tetragonal MoPt2Zn (P4/mmm, no. 123) / HSE06 / single-crystal elastic constant C13: 166.4 GPa / single-crystal elastic constant C33: 317.6 GPa / single-crystal elastic constant C44: 111.7 GPa / ν_VRH: 0.290 / polycrystalline longitudinal sound velocity: 4.936 km/s / vt (polycrystal): 2.686 km/s
hexagonal TaTiCN (P-6m2, no. 187) / PBEsol / single-crystal elastic constant C13: 98.92 GPa / single-crystal elastic constant C33: 755.2 GPa / single-crystal elastic constant C44: 48.39 GPa / max. atomic spin moment ms: 0.256 μ_B / ν_VRH: 0.314 / polycrystalline longitudinal sound velocity: 6.623 km/s
rhombohedral PbAs2S4 (R-3m, no. 166) / rVV10 / single-crystal elastic constant C13: 25.86 GPa / single-crystal elastic constant C33: 53.01 GPa / single-crystal elastic constant C44: 24.90 GPa / ν_VRH: 0.298
hexagonal MoRuGe (P-6m2, no. 187) / r2SCAN / single-crystal elastic constant C13: 94.08 GPa / single-crystal elastic constant C33: 479.8 GPa / single-crystal elastic constant C44: 73.86 GPa / ν_VRH: 0.329 / polycrystalline longitudinal sound velocity: 6.082 km/s / vt (polycrystal): 3.070 km/s
tetragonal TiZn2Al (P4/mmm, no. 123) / PBEsol / single-crystal elastic constant C13: 74.04 GPa / single-crystal elastic constant C33: 196.9 GPa / single-crystal elastic constant C44: 90.90 GPa / ν_VRH: 0.222 / polycrystalline longitudinal sound velocity: 6.140 km/s / vt (polycrystal): 3.669 km/s
tetragonal MoCo4Al3 (P4/mmm, no. 123) / PBEsol / single-crystal elastic constant C13: 159.6 GPa / single-crystal elastic constant C33: 299.5 GPa / single-crystal elastic constant C44: 132.2 GPa / max. atomic spin moment ms: 0.761 μ_B / ν_VRH: 0.285 / polycrystalline longitudinal sound velocity: 6.892 km/s
trigonal Cd2ZnS2Te (P3m1, no. 156) / HSE06 / single-crystal elastic constant C13: 35.65 GPa / single-crystal elastic constant C33: 100.5 GPa / single-crystal elastic constant C44: 17.22 GPa / ν_VRH: 0.335 / polycrystalline longitudinal sound velocity: 3.953 km/s / vt (polycrystal): 1.967 km/s
tetragonal YHfNi2 (P4/mmm, no. 123) / SOGGA / single-crystal elastic constant C13: 90.57 GPa / single-crystal elastic constant C33: 179.7 GPa / single-crystal elastic constant C44: 32.77 GPa / ν_VRH: 0.345 / polycrystalline longitudinal sound velocity: 4.304 km/s / vt (polycrystal): 2.091 km/s
NaBeAs (P4/nmm) / PBEsol / single-crystal elastic constant C13: 22.58 GPa / single-crystal elastic constant C33: 68.55 GPa / single-crystal elastic constant C44: 30.60 GPa / ν_VRH: 0.225 / polycrystalline longitudinal sound velocity: 5.107 km/s / vt (polycrystal): 3.042 km/s
rhombohedral RaPdF6 (R-3m, no. 166) / PBEsol / single-crystal elastic constant C13: 29.65 GPa / single-crystal elastic constant C33: 109.9 GPa / single-crystal elastic constant C44: 15.22 GPa / ν_VRH: 0.317 / polycrystalline longitudinal sound velocity: 3.564 km/s / vt (polycrystal): 1.843 km/s
trigonal HfVS2Te2 (P-3m1, no. 164) / rVV10 / single-crystal elastic constant C13: 22.35 GPa / single-crystal elastic constant C33: 60.70 GPa / single-crystal elastic constant C44: 18.21 GPa / max. atomic spin moment ms: 1.399 μ_B / ν_VRH: 0.350
Cs2La2SSe3 (P3m1) / PBEsol / single-crystal elastic constant C13: 22.16 GPa / single-crystal elastic constant C33: 60.33 GPa / single-crystal elastic constant C44: 19.14 GPa / ν_VRH: 0.273 / polycrystalline longitudinal sound velocity: 3.506 km/s / vt (polycrystal): 1.960 km/s